DFT results

Formula, Space group, System, Theory, Result
HgCd3MgTe5(0 1 0) surface, Cm, film 9.2 angstroms in thickness, HSE06, calculated band gap 2.16 eV
orthorhombic Sr2Nb2O7 (010) grown on cubic GaAs (110), -, -, r2SCAN+rVV10 with HSE06 band edges, valence offset (film less substrate) -3.87 eV; conduction offset (film less substrate) -1.12 eV